Formula  Symmetry  Method  Result
WZ AlAs  -  DFT-LDA  cell volume 89.90 Å³; number of atoms in the cell 4
N2 Si1 Zn1  R3m, no. 160  vdW-DF-C09  cell volume (hexagonal axes, 12 atoms) 126.7 Å³; volume per atom 10.56 Å³
Ag2 Ca2 F7 Rb1  C2/m, no. 12  r2SCAN meta-GGA  cell volume 396.5 Å³; number of formula units Z 2
S2 Se2 Ti1 W1  P3m1, no. 156  rev-vdW-DF2  cell volume 117.7 Å³; number of formula units Z 1